formula & symmetry & case & functional & remark & proportion of states on the magnetic ions at the poorer edge of the DMFT band gap, defined as 0 if the gap is absent or set by a broad band [%] \\
\hline
Th$_{3}$Cr$_{2}$N$_{6}$ & I4/mmm & j: 1.0, double counting: following, bands: r2scan, kelvin: 600 & r2SCAN+DMFT at 600 K with J = 1 eV & - & 0.00 \\
TcO3 & Pnma & - & PBEsol+DMFT at 600 K & - & 0.00 \\
FeScSi & P$\bar{6}$2m & double counting: fixed, kelvin: 600 & PBEsol+DMFT at 600 K with a fixed double counting & - & 0.00 \\
MnScC$_{2}$ & P6$_{3}$/mmc & double counting: fixed, bands: r2scan, kelvin: 600 & r2SCAN+DMFT at 600 K with a fixed double counting & - & 0.00 \\
Ru$_{8}$MnTi$_{3}$Zr$_{12}$O$_{4}$ & R$\bar{3}$m & double counting: fixed, bands: r2scan, kelvin: 600 & r2SCAN+DMFT at 600 K with a fixed double counting & - & 0.00 \\
Al$_{4}$FeMn & P4/mmm & - & r2SCAN+DMFT at 600 K with a fixed double counting & - & 0.00 \\
Sn$_{3}$AlMn$_{2}$Si$_{3}$ & Cmcm & u: 6.6, double counting: fixed, bands: pbesol, kelvin: 600 & PBEsol+DMFT at 600 K with U = 6.6 eV and a fixed double counting & - & 0.00 \\
V$_{3}$Zr$_{3}$C & Fd$\bar{3}$m & - & PBEsol+DMFT at 600 K with a fixed double counting & - & 0.00 \\
Tb2Cr2C3 & C2/m & j: 0.48, double counting: fixed, bands: r2scan, kelvin: 600 & r2SCAN+DMFT at 600 K with J = 0.48 eV and a fixed double counting & 4f levels left out & 0.00 \\
Ga$_{4}$Ti$_{3}$Hf$_{2}$ & P2$_{1}$/c & - & PBEsol+DMFT at 600 K with a fixed double counting & - & 0.00 \\
VTiSr$_{2}$N$_{4}$ & P4mm & double counting: following, bands: r2scan, kelvin: 600 & r2SCAN+DMFT at 600 K & - & 0.00 \\